First-principles data

At the DFT (PBEsol) level, tetragonal RuLaP (No. 129) shows a bulk modulus of 55 GPa.